TiZr<sub>2</sub> [P6/mmm, hexagonal] by PBEsol => DOS within ~0.2 eV of E<sub>F</sub> 1.079 states/eV per atom, ⟨v<sub>F</sub>⟩ 2.849 10⁵ m/s